Simulation summary

crystal  symmetry  case  functional  work of adhesion to Ag(111) by r2SCAN [J/m²]  wetting ratio with Ag(111) by r2SCAN  energy of the interface with Ag(111) by r2SCAN [J/m²]
tetragonal ZnBe₃Te₄  I4̄2m  partner: Ag(111)  r²SCAN  0.39  0.22  0.91